When Ni2Ge3O8 (C2/m) is calculated with r²SCAN+U, the formation energy relative to the convex hull is 78 meV per atom and the ρ_calc is 5.79 g/cc.
When rhombohedral Na4La3NpTe8 (R-3m, #166) is calculated with r²SCAN+rVV10, the formation energy relative to the convex hull is 1 meV per atom, the cohesive energy is 4.20 eV/atom, the ρ_calc is 5.43 g/cc and the formation energy with SOC is -1.528 eV/atom.
We ran r²SCAN on Rb4Mg3H10 (I4/mmm) and found that its formation energy relative to the convex hull is 6 meV per atom, its cohesive energy is 2.18 eV/atom and its ρ_calc is 2.73 g/cc.
When hexagonal GdErH2Br4 (P-6m2, #187) is calculated with r²SCAN+rVV10 (remark: 4f levels left out), the formation energy relative to the convex hull is 3 meV per atom, the ρ_calc is 6.11 g/cc and the M_tot (excl. Er 4f) is 0.00 μB per formula unit.
When orthorhombic Ca2LaFe3O8 (Pmc21, #26) is calculated with r²SCAN+U, the formation energy relative to the convex hull is 0.0 meV per atom and the ρ_calc is 4.94 g/cc.
When Ba2PbTeO6 (C2/m) is calculated with r²SCAN, the formation energy relative to the convex hull is 0.0 meV per atom, the cohesive energy is 4.73 eV/atom, the ρ_calc is 7.21 g/cc and the formation energy with SOC is -2.067 eV/atom.
When Al2BiP (I-42d) is calculated with r²SCAN+rVV10, the formation energy relative to the convex hull is 66 meV per atom, the cohesive energy is 3.69 eV/atom, the ρ_calc is 4.81 g/cc and the formation energy with SOC is -0.278 eV/atom.
We ran r²SCAN+rVV10 on monoclinic C4H14N2O6P2Zn2 (P21/c, #14) and found that its formation energy relative to the convex hull is 64 meV per atom, its cohesive energy is 4.21 eV/atom and its ρ_calc is 2.39 g/cc.